Calculated properties

LaInH6 (R-3); r2SCANh; net moment 0.00 μB/formula unit
L12 NbZn3 (Pm-3m); r2SCAN+rVV10; net moment 0.00 μB/formula unit
CrCo3 (Pm-3m); OFR2 (remark: doubtful: the cell isn't fully relaxed); net moment 0.02 μB/formula unit
RbNiO2 (Pmmn); r2SCAN+rVV10 (remark: the magnetic order is undecided); net moment 0.00 μB/formula unit
Cd6PtO8 (Fm-3m); HSE06; net moment 0.00 μB/formula unit
KAgBi2S4 (C2/m); r2SCAN; net moment 0.00 μB/formula unit
Na2SrCuH5 (I4/mcm); r2SCAN; net moment 0.00 μB/formula unit
Gd2V2O2Se3 (P3m1); r2SCAN; net moment 0.00 μB/formula unit
Rb2RhCo2S4 (Fmmm); r2SCAN; net moment 3.00 μB/formula unit
TaNbC2 (R-3m); r2SCAN; net moment 0.00 μB/formula unit
CoNiSi (F-43m); PW91 (remark: another spin order may be lower); net moment 1.07 μB/formula unit
Mg2Cr2Nb2O9 (C2); r2SCAN (remark: another spin order may be lower); net moment 8.00 μB/formula unit
Sc2Ni2Sn (P4/mbm); PBEsol; net moment 0.00 μB/formula unit
Na2CdMnCl6 (R3); DD-r2SCANH (remark: other calculations of this phase find no net moment); net moment 5.0 μB/formula unit
IrPd7Pt4 (P-3m1); r2SCAN; net moment 1.91 μB/formula unit
KNaCuAu3 (R3m); r2SCAN; net moment 0.00 μB/formula unit
WMoCo6 (P4/mmm); PBE (remark: another spin order may be lower); net moment 1.50 μB/formula unit
Al2CrO5 (Cmcm); r2SCAN+U; net moment 0.00 μB/formula unit
LiMnF5 (C2/c); PBE+U (remark: another spin order may be lower); net moment 3.00 μB/formula unit
Hf2NbN3 (R3m); r2SCAN; net moment 0.00 μB/formula unit
PdPtFeTe6 (P312); MS-B86bl; net moment 0.02 μB/formula unit
Nb2MnCo3 (P6_3/mmc); r2SCAN; net moment 0.00 μB/formula unit
Pd2PtSi (Pnma); r2SCAN; net moment 0.00 μB/formula unit
Na2PaBr6 (Pnnm); r2SCAN+rVV10 (remark: the magnetic order is undecided); net moment 1.00 μB/formula unit